Computed values

Calculations on antiperovskite Sc$_3$InC with DFT (r2SCAN) yield a cell volume V of 93.74 Å³ and a number of formula units Z of 1.

With PET-OMat-S (machine-learned potential), we obtain for NbRu3Al2 (Cmmm) a cell volume V of 173.5 Å³ and a number of formula units Z of 2.

Calculations on lime (CaO) with r²SCAN+rVV10 yield a cell volume V of 109.0 Å³ and a number of atoms in the cell of 8.

With DFT (PBEsol), we obtain for Y7Ni2Se2 (Imm2) a cell volume V (22 atoms) of 518.8 Å³.

Calculations on Sr2HfZrP4 (P2/m) with DFT (PBEsol) yield a cell volume V of 176.1 Å³ and a number of formula units Z of 1.

Calculations on the Mn-Fe-Sn compound Mn$_{14}$FeSn (Amm2) with DFT (PBEsol) (remark: doubtful) yield a cell volume V of 351.1 Å³ and a number of atoms in the cell of 32.

Calculations on WHfVO$_6$ (tungsten hafnium vanadium oxide) (P312) with DFT (PBEsol) (remark: not the ground state) yield a cell volume V of 97.91 Å³ and a number of atoms in the cell of 9.

Calculations on Ga2 Se1 Te1 (R3m) with optB86b-vdW yield a cell volume V (hexagonal axes) of 330.5 Å³, a number of formula units Z of 3 and a volume per atom of 27.54 Å³.

With SevenNet-l3i5 (machine-learned potential), we obtain for Ge2SSe (R-3m) a cell volume V (hexagonal axes) of 258.9 Å³ and a number of atoms in the cell of 12.

With hybrid DFT (HSE06), we obtain for KMo$_2$O$_4$ (potassium molybdenum oxide) (P$\bar{1}$) a cell volume V (14 atoms) of 188.3 Å³ and a volume per atom of 13.45 Å³.

With r²SCAN+rVV10, we obtain for BaLaSn$_2$O$_6$ (barium lanthanum tin oxide) (R32) a cell volume V (hexagonal axes, Z = 3) of 434.1 Å³.

With DFT (r2SCAN), we obtain for the Hf-Bi compound HfBi (Cmcm) a cell volume V of 591.1 Å³ and a number of formula units Z of 12.